DFT results

Formula & Space group & Functional & Elastic constant (C44) [GPa] & Elastic constant (C55) [GPa] & Elastic constant (C66) [GPa] & Elastic constant (C15) [GPa] & Elastic constant (C25) [GPa] & Elastic constant (C35) [GPa] \\
\hline
Ca2CuTaO6 & P21/m & r2SCAN & 81.2 & 61.5 & 76.4 & 61.3 & -14.9 & 48.3 \\